DFT results

Q: What does r2SCAN meta-GGA give for hexagonal LaAuAl (P6̄2m, hexagonal)?
A: The volume of the conventional unit cell is 430.0 Å³ and the number of formula units Z is 6.

Task: estimate the WC result for tetragonal Ti₂MnRu₃ (P4/mmm, tetragonal).
Answer: volume of the conventional unit cell (Z = 1) 83.01 Å³ and volume per atom 13.83 Å³

Task: estimate the r2SCANh result for Bi8Cd16TaSb7O48 (R3).
Answer: volume of the conventional unit cell (hexagonal axes, Z = 3) 3288 Å³

Q: What does r2SCAN meta-GGA give for Rb4NaLiB2P4 (Cm)?
A: The volume of the conventional unit cell (24 atoms) is 675.0 Å³.

Task: estimate the PET-MAD-S 1.6 (machine-learned potential) result for tetragonal CaLaRu₂Sn₂ (P4mm, tetragonal).
Answer: volume of the conventional unit cell (6 atoms) 147.2 Å³

Q: What does DFT (PBEsol) give for trigonal Hf₂NbO₆ (P3̄m1, trigonal)?
A: The volume of the conventional unit cell is 93.65 Å³ and the number of atoms in the cell is 9.

Q: What does PET-OMAD-S+D3(BJ) (machine-learned potential) give for CdZn3Se3Te (Pmm2)?
A: The volume of the conventional unit cell is 194.4 Å³, the number of atoms in the cell is 8 and the volume per atom is 24.30 Å³.

Q: What does r2SCAN meta-GGA give for cubic PtIn₄ (Im3̄m, cubic)?
A: The volume of the conventional unit cell (10 atoms) is 251.7 Å³.